Within r2SCAN+rVV10 with HSE06 band edges, the SiGe(110) (F-43m)/molybdenum disulfide (0001) (P63/mmc) heterojunction is found to have a VBM of SiGe relative to MoS2 of 0.42 eV and a CBM of SiGe relative to MoS2 of -0.02 eV.